First-principles data

r2SCAN, harmonic run on orthorhombic CoMnP2 in Pmc21, No. 26 finished: min. optical phonon freq. at Γ (DFT-r2SCAN, neg. if imag.) = 158 cm^-1, largest vibrational wavenumber at the Brillouin-zone centre (r2SCAN, LO shift omitted) = 421 cm^-1, DFT (r2SCAN) frequency of the lowest-lying period-doubling lattice mode (imaginary taken as negative) = 118 cm^-1, largest imaginary phonon frequency (r2SCAN, given as negative, 0 if none) = 0 cm^-1, maximum phonon frequency (r2SCAN) = 444 cm^-1, average phonon frequency ⟨ω⟩ calculated with r2SCAN = 278 cm^-1
r2SCAN, harmonic run on anti-post-perovskite NPV3, element: V finished: min. optical phonon freq. at Γ (DFT-r2SCAN, neg. if imag.) = 139 cm^-1, largest vibrational wavenumber at the Brillouin-zone centre (r2SCAN, LO shift omitted) = 667 cm^-1, DFT (r2SCAN) frequency of the lowest-lying period-doubling lattice mode (imaginary taken as negative) = 71 cm^-1, largest imaginary phonon frequency (r2SCAN, given as negative, 0 if none) = 0 cm^-1, maximum phonon frequency (r2SCAN) = 679 cm^-1, average phonon frequency ⟨ω⟩ calculated with r2SCAN = 322 cm^-1
r2SCAN, harmonic run on Pt8Ag in P-31m finished: min. optical phonon freq. at Γ (DFT-r2SCAN, neg. if imag.) = 66 cm^-1, largest vibrational wavenumber at the Brillouin-zone centre (r2SCAN, LO shift omitted) = 186 cm^-1, DFT (r2SCAN) frequency of the lowest-lying period-doubling lattice mode (imaginary taken as negative) = 32 cm^-1, largest imaginary phonon frequency (r2SCAN, given as negative, 0 if none) = 0 cm^-1, maximum phonon frequency (r2SCAN) = 203 cm^-1, average phonon frequency ⟨ω⟩ calculated with r2SCAN = 118 cm^-1
r2SCAN, harmonic run on SrCaPt8B2 in P6/mmm finished: min. optical phonon freq. at Γ (DFT-r2SCAN, neg. if imag.) = 17 cm^-1, largest vibrational wavenumber at the Brillouin-zone centre (r2SCAN, LO shift omitted) = 594 cm^-1, DFT (r2SCAN) frequency of the lowest-lying period-doubling lattice mode (imaginary taken as negative) = -33 cm^-1, largest imaginary phonon frequency (r2SCAN, given as negative, 0 if none) = -33 cm^-1, maximum phonon frequency (r2SCAN) = 595 cm^-1
r2SCAN, harmonic run on CdInPS in P3m1 finished: min. optical phonon freq. at Γ (DFT-r2SCAN, neg. if imag.) = 48 cm^-1, largest vibrational wavenumber at the Brillouin-zone centre (r2SCAN, LO shift omitted) = 317 cm^-1, DFT (r2SCAN) frequency of the lowest-lying period-doubling lattice mode (imaginary taken as negative) = 39 cm^-1, largest imaginary phonon frequency (r2SCAN, given as negative, 0 if none) = 0 cm^-1, maximum phonon frequency (r2SCAN) = 352 cm^-1, average phonon frequency ⟨ω⟩ calculated with r2SCAN = 188 cm^-1
r2SCAN, harmonic run on orthorhombic HfNTi2 in Cmmm, No. 65 finished: min. optical phonon freq. at Γ (DFT-r2SCAN, neg. if imag.) = 149 cm^-1, largest vibrational wavenumber at the Brillouin-zone centre (r2SCAN, LO shift omitted) = 644 cm^-1, DFT (r2SCAN) frequency of the lowest-lying period-doubling lattice mode (imaginary taken as negative) = 73 cm^-1, largest imaginary phonon frequency (r2SCAN, given as negative, 0 if none) = 0 cm^-1, maximum phonon frequency (r2SCAN) = 650 cm^-1, average phonon frequency ⟨ω⟩ calculated with r2SCAN = 297 cm^-1